With r²SCAN+rVV10, we obtain for triclinic C22H12N6NiS4 (space group P-1) a 24 component of the elastic stiffness tensor in Voigt notation of 5.9 GPa, a 25 component of the elastic stiffness tensor in Voigt notation of -4.1 GPa, a 26 component of the elastic stiffness tensor in Voigt notation of -5.8 GPa, a 34 component of the elastic stiffness tensor in Voigt notation of 5.8 GPa, a 35 component of the elastic stiffness tensor in Voigt notation of 6.5 GPa and a 36 component of the elastic stiffness tensor in Voigt notation of 1.3 GPa.